Simulation summary

Q: What does DFT-PBEsol give for VZnCd2Pb3 (#12) (remark: not the ground state)?
A: The mass per unit volume is 9.441 g cm⁻³, the average distance from each atom to its closest neighbor is 3.045 Å, the length of lattice vector a is 10.27 Å, the lattice parameter b is 6.546 Å, the lattice constant c is 6.095 Å and the conventional-cell β is 124.3 degrees.